Task: estimate the r2SCAN result for Nb2ScMgN4 [P2/m].
Answer: worst-axis ρ_0λ 22.2 ×10⁻¹⁶ Ω m²

Task: estimate the r2SCAN result for Zn2Rh3Ba [P6/mmm].
Answer: worst-axis ρ_0λ 17.3 ×10⁻¹⁶ Ω m²

Q: What does r2SCAN give for Sn2IrLa8 [C2/m]?
A: The worst-axis ρ_0λ is 33.4 ×10⁻¹⁶ Ω m² and the transport spin polarization P_t is 3 %.

Q: What does r2SCAN give for Rh2Zr6N [P21/c]?
A: The worst-axis ρ_0λ is 44.0 ×10⁻¹⁶ Ω m².

Task: estimate the r2SCAN result for Sc6CP2S3 [C2/m].
Answer: worst-axis ρ_0λ 23.2 ×10⁻¹⁶ Ω m²

Task: estimate the r2SCAN result for Ba8PdAu2 [C2/m].
Answer: worst-axis ρ_0λ 56.0 ×10⁻¹⁶ Ω m²

Q: What does r2SCAN+rVV10 give for RuSrGe [P4/nmm]?
A: The worst-axis ρ_0λ is 188 ×10⁻¹⁶ Ω m².

Task: estimate the r2SCAN result for GaRh3Mn2 [Cmmm].
Answer: worst-axis ρ_0λ 55.0 ×10⁻¹⁶ Ω m²

Task: estimate the r2SCAN result for Al4ZnBa2Si3 [P-4m2].
Answer: worst-axis ρ_0λ 181 ×10⁻¹⁶ Ω m²

Q: What does r2SCAN give for Rh4Mg2La2B [I4/mmm]?
A: The worst-axis ρ_0λ is 16.6 ×10⁻¹⁶ Ω m².

Task: estimate the r2SCAN result for ZnRh3La2Si4 [P-4m2].
Answer: worst-axis ρ_0λ 32.6 ×10⁻¹⁶ Ω m²

Task: estimate the r2SCAN+rVV10 result for Pd4Ba3Sb4 [C2/m].
Answer: worst-axis ρ_0λ 50.6 ×10⁻¹⁶ Ω m²